Ti₂HfN₄ [Cmcm, #63]
functional: r2SCAN meta-GGA
D(EF) with spin-orbit interaction: 0.06 per eV per atom
atomisation energy per atom including spin-orbit effects: 6.66 eV/atom

Rh₆VSb [P4/mmm, #123]
functional: r2SCAN meta-GGA
D(EF) with spin-orbit interaction: 0.55 per eV per atom

Sn₄Cu₈Eu₃ [P6₃mc, #186]
functional: r2SCAN meta-GGA
D(EF) with spin-orbit interaction: 0.70 per eV per atom

Cu₃IrSr [Cmcm, #63]
functional: r2SCAN meta-GGA
D(EF) with spin-orbit interaction: 0.43 per eV per atom

Ba₄GeSb [C2/c, #15]
functional: r2SCAN meta-GGA
D(EF) with spin-orbit interaction: 0.48 per eV per atom

Al₂Pt₂Sr [I4/mmm, #139]
functional: r2SCAN meta-GGA
D(EF) with spin-orbit interaction: 0.42 per eV per atom

AuLa₂C₂ [C2/c, #15]
functional: r2SCAN meta-GGA
D(EF) with spin-orbit interaction: 0.55 per eV per atom

Al₃Au₂MgCa₂ [Cm, #8]
functional: r2SCAN meta-GGA
D(EF) with spin-orbit interaction: 0.39 per eV per atom

HfTiNbRh [P4mm]
functional: r2SCAN meta-GGA
D(EF) with spin-orbit interaction: 1.06 per eV per atom
atomisation energy per atom including spin-orbit effects: 6.01 eV/atom

Y₄Ca₃Te₈ [C2/m, #12]
functional: r2SCAN+rVV10
D(EF) with spin-orbit interaction: 0.28 per eV per atom

AuPt₂Mn [P4/mmm, #123]
functional: r2SCAN meta-GGA
D(EF) with spin-orbit interaction: 0.42 per eV per atom

Al₂Au₃Pd [C2/m, #12]
functional: r2SCAN meta-GGA
D(EF) with spin-orbit interaction: 0.28 per eV per atom

Mn2IrGe [P4/mmm]
functional: r2SCAN meta-GGA
D(EF) with spin-orbit interaction: 0.38 per eV per atom

Np₂PaCs₃Te₆ [C2/m, #12]
functional: r2SCAN+rVV10
D(EF) with spin-orbit interaction: 0.52 per eV per atom

Ni₄CBi₂ [I4/mmm, #139]
functional: r2SCAN meta-GGA
D(EF) with spin-orbit interaction: 0.54 per eV per atom

GaPtPdSc [F-43m, #216]
functional: r2SCAN meta-GGA
D(EF) with spin-orbit interaction: 0.45 per eV per atom